| compound | space group | case | theory | isochoric heat capacity per unit volume [MJ/(m³ K)] |
|---|---|---|---|---|
| monoclinic Fe2O7P2 | P2_1/c | 300 K | r²SCAN+U | 2.49 |
| monoclinic HgO7P2Pd | C2/c | 300 K | r2SCAN meta-GGA | 1.99 |
| CrNb3(PO4)6 | R3 | at 300 K | r²SCAN+U | 1.90 |
| CuSeO4 | P-1 | at 300 K | r2SCAN meta-GGA | 2.19 |